Calculated properties

| Formula | Symmetry | Theory | Result |
|---|---|---|---|
| Ca$_2$Rh$_4$IrB$_4$ | Fmmm, orthorhombic | DFT (r2SCAN) | shear modulus 93.8 GPa; Young's modulus 240 GPa; Poisson ratio 0.28; density 8.06 g/cm³; hydrostatic bulk modulus 183 GPa; universal anisotropy index 0.20 |
| NaLiLa$_7$Co$_4$Zn$_4$B$_4$ | I4mm, tetragonal | r2SCAN+rVV10 | shear modulus 31 GPa; Young's modulus 76 GPa |